Bi-IV by LDA => unit-cell volume 497.4 Å³, number of atoms in the cell 16
Tl3CuNb2Se12 (space group P21/c) by HSE06 (remark: it relaxed far from the starting structure) => unit-cell volume (Z = 4) 2084 Å³
Ca<sub>2</sub>Y<sub>3</sub>Bi<sub>3</sub> (space group P6<sub>3</sub>/mcm, no. 193) by r²SCAN+rVV10 => unit-cell volume 470.4 Å³, number of formula units Z 2, volume per atom 29.40 Å³
NaGeO<sub>6</sub>I (space group P312, no. 149) by PBE0 => unit-cell volume 113.2 Å³, number of atoms in the cell 9